Q: What does r2SCAN+rVV10 give for Cs2CdGeSe4 (space group C2/c, no. 15)?
A: The volume of the conventional unit cell (Z = 8) is 2159 Å³ and the volume per atom is 33.74 Å³.

Task: estimate the DFT-PBE result for orthorhombic calcium chloride (space group Pnnm, no. 58).
Answer: volume of the conventional unit cell 175.2 Å³ and number of formula units Z 2

Task: estimate the DFT-r2SCAN result for Ba2CuUO6 (space group I4/m, no. 87).
Answer: volume of the conventional unit cell 297.4 Å³ and number of formula units Z 2

Q: What does DFT-r2SCAN give for Li2MgHfO4 (space group P2/m, no. 10)?
A: The volume of the conventional unit cell (Z = 1) is 79.68 Å³ and the volume per atom is 9.960 Å³.

Task: estimate the DFT-r2SCAN result for LiSr2Zn2Ga (space group P-6m2, no. 187).
Answer: volume of the conventional unit cell 156.2 Å³ and number of atoms in the cell 6

Task: estimate the PET-OMat-S (machine-learned potential) result for Ga3B2Sb5 (space group R3m, no. 160).
Answer: volume of the conventional unit cell (hexagonal axes) 751.4 Å³ and number of formula units Z 3

Q: What does DFT-r2SCAN give for Y16Cu2P8S7 (space group P-3m1, no. 164)?
A: The volume of the conventional unit cell is 720.4 Å³ and the number of formula units Z is 1.

Q: What does GFN1-xTB (tight binding) give for WMoS4 (space group P-6m2, no. 187) (remark: doubtful: it relaxed to a cell whose proportions differ from the given one's by over 8%)?
A: The volume of the conventional unit cell is 103.8 Å³ and the number of formula units Z is 1.